First-principles data

- SrGe2IBr5 (Cm): PET-MAD-S 1.6 (machine-learned potential) (remark: doubtful: it includes the strain energy of another functional's geometry) SrGe2Br6–SrGe2I6 mixing energy (C2/m endmembers as reference) 0.419 meV per atom